formula	symmetry	method	CBM effective mass [m0]
Cd₂Mg₄S₅O	Cm	HSE06 hybrid DFT	0.25
RbGaBr₃	P2₁/c	r²SCAN+rVV10	2.70